First-principles data

With HSE06, we obtain for trigonal BaCa2MgCd5AsP5 in P3m1 a computed direct gap Eg^dir of 1.46 eV and a computed Eg (with SOC) of 1.39 eV.

With HSE06, we obtain for cubic K2AgFeF6 in Fm-3m a computed direct gap Eg^dir of 3.31 eV.